DFT results

Task: estimate the r2SCAN+rVV10 result for CsYSeS [No. 164].
Answer: principal component of the electric field gradient at the sulfur site -0.68 ×10²¹ V/m², electric field gradient asymmetry η at the sulfur nucleus 0.00, magnitude of C$_{Q}$(S) 1.14 MHz and position of the highest-frequency peak in the sulfur NQR spectrum 0.570 MHz

Task: estimate the r2SCAN+U result for Ba$_{2}$LaCr$_{2}$TaO$_{8}$ [No. 123].
Answer: principal component of the electric field gradient at the barium site 2.92 ×10²¹ V/m², electric field gradient asymmetry η at the barium nucleus 0.00, magnitude of C$_{Q}$(Ba) 16.6 MHz, position of the highest-frequency peak in the barium NQR spectrum 8.32 MHz, principal component of the electric field gradient at the lanthanum site -3.73 ×10²¹ V/m² and electric field gradient asymmetry η at the lanthanum nucleus 0.00

Task: estimate the r2SCAN+rVV10 result for La$_{2}$Ag$_{5}$Cl$_{12}$ [No. 2].
Answer: principal component of the electric field gradient at the lanthanum site -8.18 ×10²¹ V/m², electric field gradient asymmetry η at the lanthanum nucleus 0.43, magnitude of C$_{Q}$(La) 40.7 MHz and position of the highest-frequency peak in the lanthanum NQR spectrum 8.56 MHz

Q: What does r²SCAN give for Y$_{2}$Ru$_{2}$Ge$_{2}$C [No. 12]?
A: The principal component of the electric field gradient at the germanium site is 10.0 ×10²¹ V/m², the electric field gradient asymmetry η at the germanium nucleus is 0.48, the magnitude of C$_{Q}$(Ge) is 47.6 MHz, the position of the highest-frequency peak in the germanium NQR spectrum is 7.78 MHz, the principal component of the electric field gradient at the carbon site is -3.38 ×10²¹ V/m² and the electric field gradient asymmetry η at the carbon nucleus is 0.33.

Task: estimate the r²SCAN result for ZrFe$_{4}$Ge$_{6}$ [No. 121].
Answer: principal component of the electric field gradient at the zirconium site 10.7 ×10²¹ V/m², electric field gradient asymmetry η at the zirconium nucleus 0.01, magnitude of C$_{Q}$(Zr) 45.4 MHz, position of the highest-frequency peak in the zirconium NQR spectrum 13.6 MHz, principal component of the electric field gradient at the iron site 3.00 ×10²¹ V/m² and electric field gradient asymmetry η at the iron nucleus 0.41

Q: What does r²SCAN give for Sr2Fe2OS2F2 [I4/mmm]?
A: The principal component of the electric field gradient at the oxygen site is -4.26 ×10²¹ V/m², the electric field gradient asymmetry η at the oxygen nucleus is 0.13, the magnitude of C$_{Q}$(O) is 2.64 MHz, the position of the highest-frequency peak in the oxygen NQR spectrum is 0.789 MHz, the principal component of the electric field gradient at the sulfur site is -2.97 ×10²¹ V/m² and the electric field gradient asymmetry η at the sulfur nucleus is 0.00.

Q: What does r²SCAN give for SrAg6Al2 [P4/mmm]?
A: The principal component of the electric field gradient at the strontium site is 0.30 ×10²¹ V/m², the electric field gradient asymmetry η at the strontium nucleus is 0.00, the magnitude of C$_{Q}$(Sr) is 2.22 MHz, the position of the highest-frequency peak in the strontium NQR spectrum is 0.370 MHz, the principal component of the electric field gradient at the aluminum site is -0.28 ×10²¹ V/m² and the electric field gradient asymmetry η at the aluminum nucleus is 0.00.

Task: estimate the r²SCAN result for K$_{4}$NaCu$_{3}$F$_{12}$ [No. 229].
Answer: principal component of the electric field gradient at the potassium site -0.24 ×10²¹ V/m², electric field gradient asymmetry η at the potassium nucleus 0.93, magnitude of C$_{Q}$(K) 0.344 MHz, position of the highest-frequency peak in the potassium NQR spectrum 0.195 MHz, principal component of the electric field gradient at the sodium site -0.55 ×10²¹ V/m² and electric field gradient asymmetry η at the sodium nucleus 0.00

Task: estimate the r2SCAN+rVV10 result for Tl$_{4}$Er$_{3}$ScS$_{8}$ [No. 166].
Answer: principal component of the electric field gradient at the scandium site 0.27 ×10²¹ V/m², electric field gradient asymmetry η at the scandium nucleus 0.00, magnitude of C$_{Q}$(Sc) 1.45 MHz and position of the highest-frequency peak in the scandium NQR spectrum 0.311 MHz

Task: estimate the r2SCAN+rVV10 result for SbTeCl [P63mc].
Answer: principal component of the electric field gradient at the chlorine site 1.26 ×10²¹ V/m², electric field gradient asymmetry η at the chlorine nucleus 0.00, magnitude of C$_{Q}$(Cl) 2.49 MHz and position of the highest-frequency peak in the chlorine NQR spectrum 1.25 MHz

Task: estimate the r2SCAN+rVV10 result for CuAu$_{2}$GeTe$_{4}$ [No. 82].
Answer: principal component of the electric field gradient at the copper site -0.87 ×10²¹ V/m², electric field gradient asymmetry η at the copper nucleus 0.00, magnitude of C$_{Q}$(Cu) 4.63 MHz, position of the highest-frequency peak in the copper NQR spectrum 2.32 MHz and principal component of the electric field gradient at the tellurium site 36.9 ×10²¹ V/m²

Q: What does r²SCAN give for Sm$_{7}$VO$_{4}$Se$_{8}$ [No. 55]?
A: The principal component of the electric field gradient at the vanadium site is 10.4 ×10²¹ V/m², the electric field gradient asymmetry η at the vanadium nucleus is 0.38, the magnitude of C$_{Q}$(V) is 13.0 MHz and the position of the highest-frequency peak in the vanadium NQR spectrum is 2.75 MHz.